First-principles data

* Al2GeO4F2 [Pnma], electrons: r2SCAN + spin-orbit coupling thermopower at 900 K for a doping level of 1e+18 cm⁻³ -536 uV/K, thermopower at 900 K for a doping level of 1e+19 cm⁻³ -340 uV/K, thermopower at 900 K for a doping level of 1e+20 cm⁻³ -158 uV/K
* monoclinic NiPd2Cu2 [C2/m]: DFT (r2SCAN) magnitude of e²qQ/h at the Pd site 43.9 MHz, max. NQR freq. (Pd) 13.0 MHz, principal EFG component Vzz at the Cu site 0.57 ×10²¹ V/m², Cu quadrupolar asymmetry parameter ηQ 0.63, magnitude of e²qQ/h at the Cu site 3.06 MHz, max. NQR freq. (Cu) 1.63 MHz
* orthorhombic Na2Ba9Sn3O4(100) surface [Cmmm]: r2SCAN+rVV10 E_vac − EF 2.57 eV
* rhombohedral ordered PbGeS0.5Te1.5 [R3m]: N12 cell volume per atom 28.8 Å3/atom
* tetragonal CuAu2TaTe4 [P-42m], temperature: 300: derived from AMSET without the carriers' screening of phonons (r2SCAN's bands fitted to HSE06's, with spin-orbit coupling), and from the phonons' Boltzmann equation (r2SCAN) peak n-type ZT at 600 K with the lattice thermal conductivity scaled from 300 K 0.99
* rhombohedral Ta2Co3Cu [R-3m], under +6.75% shear between [0001] and [1-100]: DFT (r2SCAN) lowest Γ-point phonon frequency excluding acoustic modes (imaginary reported as negative) -79.69 1/cm
* rhombohedral Pa2Os3Si [R-3m]: DFT (r2SCAN) NN Os–Si separation 2.51 Å, Pa–Pa nearest-neighbor distance 2.86 Å
* amorphous silicon-selenium (34 at.% Si and 66 at.% Se): r2SCAN+rVV10 (remark: a learned potential made the glass) harmonic lattice specific heat CV at 100 K 0.224 kJ/(kg K), harmonic lattice specific heat CV at 150 K 0.281 kJ/(kg K), harmonic lattice specific heat CV at 200 K 0.318 kJ/(kg K), harmonic lattice specific heat CV at 250 K 0.342 kJ/(kg K), harmonic lattice specific heat CV at room temperature 0.358 kJ/(kg K), harmonic lattice specific heat CV at 400 K 0.376 kJ/(kg K)
* cubic Na6MnI2Br6 [Fm-3m]: r2SCAN+U+rVV10 electron effective mass mn* (density of states) 0.35 m_0, effective DOS Nc (T = 300 K) 5.3e+18 cm^-3, energy of the next same-spin conduction band above the lowest conduction band 0.19 eV, mh* 3.6 m_0, effective hole mass for density of states calculations 3.8 m_0, valence-band effective DOS at room temperature 1.9e+20 cm^-3
* monoclinic Na2UPuBr8 [P2/m]: r2SCAN+U splitting between the top valence band and the next same-spin band 0.00 eV, energy spacing ΔE between the α- and β-spin valence-band tops 2.13 eV
* tetragonal LaRh4Sn6 [I-42m]: DFT (r2SCAN) principal EFG component Vzz at the La site 17.1 ×10²¹ V/m², La quadrupolar asymmetry parameter ηQ 0.00, magnitude of e²qQ/h at the La site 85.0 MHz, max. NQR freq. (La) 18.2 MHz, principal EFG component Vzz at the Rh site -4.25 ×10²¹ V/m², Rh quadrupolar asymmetry parameter ηQ 0.00
* Cs3RbAu6S5 [P31m]: r2SCAN+rVV10 principal EFG component Vzz at the Cs site 4.63 ×10²¹ V/m², Cs quadrupolar asymmetry parameter ηQ 0.84, magnitude of e²qQ/h at the Cs site 0.384 MHz, max. NQR freq. (Cs) 0.076 MHz, principal EFG component Vzz at the Rb site -3.90 ×10²¹ V/m², Rb quadrupolar asymmetry parameter ηQ 0.00
* Ta2MoOs [Fm-3m]: DFT (r2SCAN) density 16.61 g/cc, energy above the convex hull of competing phases -85 meV/atom, atomisation energy per atom 7.82 eV atom⁻¹, D(EF) 0.25 per eV per atom
* cubic Rb2YPuO6 [Fm-3m]: DFT (r2SCAN) electron effective mass mn* (density of states) 20 m_0, effective DOS Nc (T = 300 K) 2.3e+21 cm^-3, energy of the next same-spin conduction band above the lowest conduction band 0.00 eV, mh* 6.7 m_0, effective hole mass for density of states calculations 31 m_0, valence-band effective DOS at room temperature 4.4e+21 cm^-3
* orthorhombic Y4AuTe [Pnma]: DFT (r2SCAN) N(EF) including spin-orbit coupling 0.70 per eV per atom
* monoclinic CuSi2P3 [Cc], free holes: r2SCAN + spin-orbit coupling (remark: The undoped crystal's own electrons and holes change the coefficient by 10 μV/K or more up to 10¹⁸ per cm³ at 600 K and up to 10¹⁹ at 900 K, and the second set's often at heavier doping and lower temperature too. Those values, of which some even have their sign reversed, hang on the gap, and on giving electrons and holes the same relaxation time. r2SCAN usually makes a gap too narrow. HSE06 gives these bands a gap of 0.98 eV) maximum PF/τ at room temperature 14 ×10¹⁰ W/(m K² s), maximum PF/τ at 600 K 29 ×10¹⁰ W/(m K² s), maximum PF/τ at 900 K 42 ×10¹⁰ W/(m K² s)
* Ca2IrCu3Ga4 [P-4m2]: DFT (r2SCAN) maximum ρλ over the transport axes 48.6 ×10⁻¹⁶ Ω m²
* tetragonal Ta5Ga3 [I4/mcm]: DFT (r2SCAN) computed Eg 0.00 eV
* alpha-tungsten monoboride(001) surface [I41/amd], slab: large: RPBE ΔE_H (RPBE) -0.41 eV
* double perovskite CaFeTi2O6: r2SCAN+U shear modulus 114 GPa, modulus of elasticity in tension 289 GPa, Poisson ratio (ν) 0.27, density 4.49 g/cc, bulk modulus (K) 208 GPa, universal elastic anisotropy index 0.03
* Ta5NbPt2 [P-4m2]: DFT (r2SCAN) shear modulus 106 GPa, modulus of elasticity in tension 276 GPa, Poisson ratio (ν) 0.30, density 16.7 g/cc, bulk modulus (K) 236 GPa, universal elastic anisotropy index 0.68
* triclinic Na4Li2Fe3(PO4)4 [P-1]: r2SCAN+U (remark: the magnetic order is undecided) maximum local moment m_max 3.49 μB, magnetization 0.15 T, energy change from FM to the most stable non-FM ordering -2 meV per magnetic atom
* orthorhombic CaCuAl [Pnma]: DFT (r2SCAN) lattice parameter a 7.028 Å, cell parameter along the b axis 4.315 Å, length of lattice vector c 7.795 Å, density 3.670 g/cc, avg. NN distance rNN 2.652 Å, shortest interatomic distance d_min 2.507 Å
* rhombohedral Rb3Au3As2 [R-3m]: r2SCAN+rVV10 As quadrupolar asymmetry parameter ηQ 0.00
* cubic NbIr3 [Pm-3m], Al substituting for Nb (Al_Nb), on 1 of 8 sublattice sites: DFT-PBEsol (remark: doubtful) substitutional energy 0.62 eV
* Bi1.25Sb0.75S3 [Pnma], random alloy: r2SCAN+rVV10 enthalpy of mixing 0.7 meV/atom, enthalpic interaction parameter 0.007 eV per shared site, density 5.96 g/cc, departure of the cell volume from Vegard's law (positive if larger) 0.2 %
* orthorhombic PrRhC2 [Amm2]: DFT (r2SCAN) CIELAB lightness 70, CIELAB a* (+ red, − green) 3, b* (CIELAB color) 7, CIELAB chroma C* 7
* rhombohedral AlC [R-3m]: PET-MAD, harmonic, on a structure that the potential relaxed and DFT didn't frequency of the softest zone-centre optic mode with a machine-learning interatomic potential (negative when imaginary) 66 1/cm, MLIP highest zone-center phonon frequency without the non-analytical correction 1867 1/cm, MLIP-predicted frequency of the softest cell-doubling mode (negative for an unstable mode) 25 1/cm, frequency of the most unstable phonon mode with a machine-learned interatomic potential (negative, or 0 if all modes are stable) 0 1/cm, maximum phonon frequency (machine-learning potential) 1867 1/cm, first moment of the normalised phonon DOS from a machine-learned potential 495 1/cm
* rhombohedral TiVO3 [R-3], absolute temperature 600 K: r2SCAN+U lattice thermal conductivity κL 7.1 W m⁻¹ K⁻¹, isotopically pure lattice thermal conductivity 7.1 W m⁻¹ K⁻¹, phonon thermal conductivity for a grain size of 100 nm 5.2 W m⁻¹ K⁻¹, lattice thermal diffusivity 2.0 mm²/s, volumetric specific heat at constant volume 3.65 MJ/(m³ K), anharmonic phonon line width in % of frequency (heat-capacity-weighted average) 3.0
* orthorhombic BaWF8 [P212121]: DFT (r2SCAN) computed Eg 3.96 eV
* orthorhombic ordered Cs0.6Na0.4Cl [Immm]: r2SCAN+rVV10 electron effective mass mn* (density of states) 0.45 m_0, effective DOS Nc (T = 300 K) 7.5e+18 cm^-3, energy difference between the first and second conduction bands 0.47 eV, mh* 3.4 m_0, effective hole mass for density of states calculations 3.1 m_0, valence-band effective DOS at room temperature 1.4e+20 cm^-3
* hexagonal La3AgGeS7 [P63], free holes: HSE06 + spin-orbit coupling thermopower at room temperature for a doping level of 1e+18 cm⁻³ 553 uV/K, thermopower at room temperature for a doping level of 1e+19 cm⁻³ 358 uV/K, thermopower at room temperature for a doping level of 1e+20 cm⁻³ 189 uV/K, thermopower at room temperature for a doping level of 1e+21 cm⁻³ 62 uV/K